| formula | symmetry | case | method | maximum local spin moment [Bohr magnetons] |
|---|---|---|---|---|
| Ca2LaRuO6 | R-3 | - | mBEEF | 2.109 |
| double perovskite Sr2CoNbO6 | Fm-3m | point defect La_Sr, on 1 of 8 sublattice sites | r2SCAN+rVV10 | 2.989 |